Calculations on 1T-TiSe₂ with r2SCAN+SOC (remark: The undoped crystal's own electrons and holes change the coefficient by 10 μV/K or more up to 10²⁰ per cm³ at 300 K, up to 10²¹ at 600 K and up to 10²¹ at 900 K, and the second set's often at heavier doping and lower temperature too. Those values, of which some even have their sign reversed, hang on the overlap, and on giving electrons and holes the same relaxation time. r2SCAN can close a real gap. HSE06 gives these bands no gap) yield a Seebeck coefficient S of the undoped material at 300 K of -15 μV/K, a Seebeck coefficient S of the undoped material at 600 K of -19 μV/K and a Seebeck coefficient S of the undoped material at 900 K of -16 μV/K.
With r2SCAN+SOC, we obtain for CaAg₂Te₂ (P-3m1) a Seebeck coefficient S of the undoped material at 900 K of -390 μV/K.
With r2SCAN+SOC, we obtain for RuGa₂ (Fddd) (remark: The undoped crystal's own electrons and holes change the coefficient by 10 μV/K or more up to 10¹⁹ per cm³ at 600 K and up to 10¹⁹ at 900 K, and the second set's often at heavier doping and lower temperature too. Those values hang on the gap, and on giving electrons and holes the same relaxation time. HSE06 gives these bands a gap of 0.59 eV) a Seebeck coefficient S of the undoped material at 300 K of 344 μV/K, a Seebeck coefficient S of the undoped material at 600 K of 177 μV/K and a Seebeck coefficient S of the undoped material at 900 K of 140 μV/K.
With HSE, we obtain for TmAgSi (P-62m) a Seebeck tensor component S_aa at 300 K without doping of -3 μV/K, a Seebeck tensor component S_aa at 600 K without doping of 1 μV/K, a Seebeck tensor component S_aa at 900 K without doping of 9 μV/K, a S_c (undoped, 300 K) of -23 μV/K, a S_c (undoped, 600 K) of -28 μV/K and a S_c (undoped, 900 K) of -26 μV/K.
Calculations on delafossite AgInO2 (R-3m) with HSE06+SOC yield a Seebeck tensor component S_aa at 900 K without doping of -382 μV/K and a S_c (undoped, 900 K) of -651 μV/K.
With r2SCAN+SOC, we obtain for LaNb₇O₁₂ (P2₁/c) (remark: The undoped crystal's own electrons and holes change the coefficient by 10 μV/K or more up to 10¹⁹ per cm³ at 600 K and up to 10²⁰ at 900 K, and the second set's often at heavier doping and lower temperature too. Those values hang on the gap, and on giving electrons and holes the same relaxation time. r2SCAN usually makes a gap too narrow. In the DFT code and without spin-orbit coupling, HSE06 gives these bands a gap of 1.21 eV) a Seebeck coefficient S of the undoped material at 300 K of 48 μV/K, a Seebeck coefficient S of the undoped material at 600 K of 24 μV/K and a Seebeck coefficient S of the undoped material at 900 K of 9 μV/K.
Calculations on Bi₂O₂S (Pnnm) with r2SCAN+SOC (remark: The undoped crystal's own electrons and holes change the coefficient by 10 μV/K or more up to 10¹⁸ per cm³ at 900 K, and the second set's often at heavier doping and lower temperature too. Those values hang on the gap, and on giving electrons and holes the same relaxation time. r2SCAN usually makes a gap too narrow. HSE06 gives these bands a gap of 1.25 eV) yield a Seebeck tensor component S_aa at 600 K without doping of -534 μV/K, a Seebeck tensor component S_aa at 900 K without doping of -324 μV/K, a b-axis Seebeck coefficient α_b (undoped, T = 600 K) of -776 μV/K, a b-axis Seebeck coefficient α_b (undoped, T = 900 K) of -513 μV/K, a S_c (undoped, 600 K) of -315 μV/K and a S_c (undoped, 900 K) of -240 μV/K.
With r2SCAN+SOC, we obtain for ZnInGaTe₂Se₂ (P1) a Seebeck coefficient S of the undoped material at 900 K of -508 μV/K.